r²SCAN+rVV10 run on MnNb₃S₆ (manganese niobium sulfide) (space group P6₃22) finished: cell volume = 362.4 Å³, number of formula units Z = 2
EAM (force field) run on Fe₄Co₃Pt intermetallic (space group P4/mmm) finished: unit-cell volume = 91.52 Å³, number of atoms in the cell = 8
BLYP run on AgAlC2O6 (space group R-3) finished: volume of the unit cell (hexagonal axes) = 334.0 Å³, number of atoms in the cell = 30
r2SCAN run on Ba₄CaSnNb₂O₁₂ (space group R3̄m) finished: volume of the unit cell (hexagonal axes, Z = 3) = 874.2 Å³
PBE0 run on perovskite NdScO₃ finished: unit cell volume = 258.2 Å³, number of atoms in the cell = 20, volume per atom = 12.91 Å³
PBEsol run on Ca₂RuZn₆ intermetallic (space group P3̄m1) finished: volume of the unit cell (Z = 1) = 157.7 Å³
r2SCAN run on Sc₃Hf₂Si₃ (scandium hafnium silicide) (space group P6₃/mcm) finished: unit cell volume = 307.0 Å³, number of atoms in the cell = 16
r²SCAN+rVV10 run on BaMg₂F₆ (barium magnesium fluoride) (space group P4/mmm) finished: volume of the conventional unit cell = 128.3 Å³, number of atoms in the cell = 9
LDA run on TiZrCN (space group P4/mmm) finished: volume of the unit cell = 43.70 Å³, number of formula units Z = 1, volume per atom = 10.93 Å³
PBEsol run on Ti₂Nb₂VFe intermetallic (space group C2/m) finished: unit-cell volume (12 atoms) = 187.5 Å³, volume per atom = 15.62 Å³
r²SCAN+D3(BJ) run on HfZrSe2Te2 (space group C2/m) finished: volume of the unit cell = 335.2 Å³, number of formula units Z = 2, volume per atom = 27.93 Å³
r2SCAN run on ZrHf₂Al₄ intermetallic (space group I4/mmm) finished: unit cell volume = 264.5 Å³, number of formula units Z = 2, volume per atom = 18.90 Å³